{"formula": "B11 TiAg", "xc": "B3LYP", "unit-cell volume [Å³]": 71.88, "number of atoms in the cell": 4}